Calculated properties

compound & space group & case & method & remark & result \\
\hline
CuPS4 & C2/c & - & r2SCAN+rVV10 & - & nearest neighbours (P–S) 2.04 Å; nearest neighbours (Cu–S) 2.21 Å \\
La$_{4}$SbTe$_{3}$ & Cmmm & - & r2SCAN+rVV10 & - & field gradient Vzz (Sb) -0.95 ×10²¹ V/m²; field gradient's asymmetry (Sb) 0.28; quadrupole coupling size (Sb) 12.5 MHz; highest NQR line (Sb) 3.70 MHz \\
Rb$_{2}$KRhF$_{6}$ & I4/m & - & HSE06 hybrid DFT & - & calculated least direct gap 4.69 eV; calculated band gap with spin-orbit coupling 4.58 eV \\
magnesium oxide (MgO) & - & $\mathrm{Va_{Mg}}$–$\mathrm{Li_{Mg}}$ center & HSE06 hybrid DFT & - & binding energy (positive if they attract) (Li_Mg(0) + v_Mg(0) → Li_Mg–v_Mg(0)) 1.23 eV; binding energy (positive if they attract) (Li_Mg(-1) + v_Mg(0) → Li_Mg–v_Mg(-1)) 0.34 eV; binding energy (positive if they attract) (Li_Mg(-1) + v_Mg(-1) → Li_Mg–v_Mg(-2)) -0.24 eV; binding energy (positive if they attract) (Li_Mg(-1) + v_Mg(-2) → Li_Mg–v_Mg(-3)) -0.92 eV \\
Cu$_{2}$ZnO$_{4}$ & I4$_{1}$/a & - & r2SCAN shifted to the HSE06 gap & - & refractive index at long wavelengths 2.93; electronic permittivity 8.59; refractive index at 589 nm 3.67; birefringence at long wavelengths 0.508; birefringence at 589 nm 0.567; onset of direct absorption at 1 per μm 2.08 eV \\
Ni2In-type MnCoGe & - & +0.8% (10$\bar{1}$0) biaxial strain & r2SCAN meta-GGA & - & lowest optical phonon at the zone centre (negative if imaginary) -89.95 cm⁻¹ \\
NiRhPdSn & I$\bar{4}$m2 & - & r2SCAN meta-GGA & - & resistivity times mean free path along worst axis 20.2 ×10⁻¹⁶ Ω m² \\
RbGd$_{2}$CuS$_{4}$ & Cmcm & - & r2SCAN meta-GGA & - & mean spins with what they induce (Gd) 7 μB \\
Mg$_{5}$Rh$_{4}$Pt & P4/mmm & - & r2SCAN meta-GGA & - & states at the Fermi level 0.39 per eV per atom \\
cadmium oxide (CdO) & - & slab model of the (101) surface, approx. thickness 10 Å, Mg instead of the outermost Cd & HSE06 hybrid DFT & - & calculated smallest direct gap 2.288 eV \\
ZrTeSe$_{2}$S$_{2}$ & P$\bar{1}$ & - & rVV10 & - & energy of formation -0.74 eV per atom \\
V3Ru5 & Pbam & - & r2SCAN meta-GGA & - & nearest neighbours (V–Ru) 2.42 Å \\
Y$_{3}$Au gate electrode on amorphous ZrO$_{2}$ & - & - & r2SCAN meta-GGA & a learned potential made the glass & work function of the parted electrode 3.13 eV \\
C2H4K2N8O2 & P21/c & - & r2SCAN+rVV10 & - & energy above hull 174 meV/atom; cohesive energy 4.40 eV/atom; density 2.03 g/cm³ \\
PtAuZn$_{2}$ & I4/mmm & - & r2SCAN meta-GGA & - & permittivity at 633 nm (ε1) -9.2; permittivity at 633 nm (ε2) 8.3 \\
CaCd$_{3}$Br$_{8}$ & R$\bar{3}$m & - & r2SCAN+rVV10 & - & nearest neighbours (Cd–Br) 2.79 Å; nearest neighbours (Ca–Br) 2.87 Å \\